Simulation summary

HfMn1.5Al0.5 (space group P6_3/mmc, no. 194), random alloy by r2SCAN -> mean nearest-neighbor Hf–Mn bond distance 3.02 Å, mean nearest-neighbor Hf–Al bond distance 3.03 Å, mean nearest-neighbour Mn–Mn distance 2.58 Å, mean nearest-neighbor Mn–Al bond distance 2.62 Å, mean nearest-neighbour Al–Al distance 2.67 Å
alpha-alumina (space group R-3c, no. 167), pair made of a carbon substitutional on aluminum and a hafnium substitutional on aluminum by HSE06 (remark: C_Al–Hf_Al(-2) has rearranged away from the named sites) -> metastable double acceptor level (2−/−) above E_v 5.83 eV, metastable double acceptor level (2−/−) below E_c 2.27 eV
monoclinic SrGeN2 (space group C2/c, no. 15), 600 K by r2SCAN -> phonon frequency below which 50% of the heat is carried 79 1/cm, phonon frequency below which 90% of the heat is carried 295 1/cm
tetragonal Mg2PdH4 (space group I4/mmm, no. 139) by LAK -> formation enthalpy -0.2 eV per atom
SrZr0.125Hf0.875O3 (space group Pnma, no. 62), random alloy by r2SCAN -> formation enthalpy -3.6 eV per atom
rhombohedral Sb2SiTe4 (space group R-3m, no. 166), holes by r2SCAN + SOC (remark: The undoped crystal's own electrons and holes change the coefficient by 10 μV/K or more up to 10¹⁸ per cm³ at 300 K, up to 10¹⁹ at 600 K and up to 10²⁰ at 900 K, and the second set's often at heavier doping and lower temperature too. Those values hang on the gap, and on giving electrons and holes the same relaxation time. r2SCAN usually makes a gap too narrow. HSE06 gives these bands a gap of 0.13 eV) -> thermopower at room temperature for a doping level of 1e+18 cm⁻³ 146 μV K⁻¹, thermopower at room temperature for a doping level of 1e+19 cm⁻³ 223 μV K⁻¹, thermopower at room temperature for a doping level of 1e+20 cm⁻³ 123 μV K⁻¹, thermopower at room temperature for a doping level of 1e+21 cm⁻³ 36 μV K⁻¹
trigonal NaLi2YP2 (space group P-3m1, no. 164) by PET-OMat-S+D3(BJ) (machine-learned potential) -> lowest optical phonon frequency at Γ (imaginary shown as negative) 145.7 1/cm
trigonal In4Al2N5As (space group P3m1, no. 156) by HSE12 -> electronic density of states near the Fermi level (within about 0.4 eV) 0.083 states/eV per atom
VOF3 (space group Pna21) by r2SCAN+rVV10 -> energy above the ground-state hull 39 meV per atom, cohesive energy E_c 4.94 eV per atom, crystallographic density D_x 3.31 g/cm^3 [measured: VOF3 (phase not stated): density = 2.459 g/cm³ (293 K, pycnometry)]
monoclinic Y2(CN2)3 (yttrium carbodiimide) (space group C2/m, no. 12), hafnium substitutional on yttrium by r2SCAN with HSE06 band edges (remark: further charges may be stable) -> transition level (−/+) above E_v 3.42 eV, transition level (−/+) below E_c 0.15 eV
cubic Mg6Cu16Si7 (space group Fm-3m, no. 225) by r2SCAN -> shear modulus of elasticity 66 GPa, Young's modulus (Y) 167 GPa
SrNiRhAs2 (space group I-4m2) by r2SCAN -> magnitude of C_Q(As) 29.9 MHz, frequency of the uppermost As NQR line 15.0 MHz
trigonal CsFeMo2O8 (space group P-3, no. 147) by HSE06 (remark: not the ground state) -> theoretical widest gap in the density of states around E_F 3.765 eV, theoretical electronic gap between occupied and empty levels 3.765 eV, maximum atom-resolved spin moment 4.208 Bohr magnetons
tetragonal Mn6CoNi (space group P4/mmm, no. 123) by r2SCAN -> Mn 3d orbital occupancy per atom 5.7, DOS-weighted average of E − E_F over occupied Mn 3d states -3.35 eV, Co 3d orbital occupancy per atom 7.9, DOS-weighted average of E − E_F over occupied Co 3d states -2.23 eV, Ni 3d orbital occupancy per atom 8.9, DOS-weighted average of E − E_F over occupied Ni 3d states -2.38 eV
CdI2-type zirconium diselenide by r2SCAN+D4 -> interlayer sliding barrier 2.07 meV/Å^2, energy barrier for interlayer sliding at the more resistant gap if two exist 2.07 meV/Å^2
orthorhombic Pm2SiO4Se (space group Pbcm, no. 57) by r2SCAN -> volume 15 Å3/atom